First-principles data

monoclinic Ca₆S₅ [C2/m, #12] by r2SCAN+rVV10 shifted to the HSE06 gap => refractive index at 589 nm nearly parallel to a* 2.16, index of refraction for b-polarized light (589 nm) 2.41, refractive index at 589 nm at 5° to the c axis 2.54